crystal	symmetry	theory	result
rock-salt rubidium chloride	-	DFT (r2SCAN)	unit cell volume 288.9 Å³; number of formula units Z 4; volume per atom 36.12 Å³
Be4LaKN4	I4/mcm	DFT (r2SCAN)	unit cell volume 503.6 Å³; number of atoms in the cell 40
chalcopyrite SnMgAs2	-	r2SCAN+rVV10	unit cell volume (Z = 4) 437.3 Å³
Al3BN2P2	P-4m2	MACE-MPA-0 (machine-learned potential)	unit-cell volume 104.8 Å³; number of formula units Z 1
Ni3Li	Pm-3m	DFT (r2SCAN)	unit cell volume 42.08 Å³; number of atoms in the cell 4; volume per atom 10.52 Å³
Ga2AlInO6	R3	PW91	unit cell volume (hexagonal axes) 312.2 Å³; number of formula units Z 3
Sc3VN4	Cmmm	DFT (r2SCAN)	unit cell volume (16 atoms) 170.7 Å³
AuCoMg4Li2	R-3m	DFT-PBEsol	cell volume (hexagonal axes, Z = 3) 392.3 Å³; volume per atom 16.35 Å³
Mn	P6/mmm	DFT-PBE	unit cell volume 33.39 Å³; number of atoms in the cell 3
SnZrTe	P4/nmm	DFT (r2SCAN)	volume of the conventional unit cell 147.3 Å³; number of atoms in the cell 6
Na2CuNiF6	P21/c	DFT (r2SCAN)	conventional cell volume 227.6 Å³; number of formula units Z 2
B2 CuPd	-	SCAN	volume of the conventional unit cell 26.37 Å³; number of atoms in the cell 2
AuCu3-type YTl3	Pm-3m	DFT (r2SCAN)	cell volume (Z = 1) 105.9 Å³
SnCu2Tl2Te4	Fmm2	hybrid DFT (HSE06)	cell volume 1058 Å³; number of atoms in the cell 36; volume per atom 29.39 Å³
GaInCdTe4	I-4	hybrid DFT (HSE06)	cell volume 479.6 Å³; number of atoms in the cell 14
permingeatite (Cu3SbSe4)	-	r2SCAN+rVV10	cell volume 356.8 Å³; number of atoms in the cell 16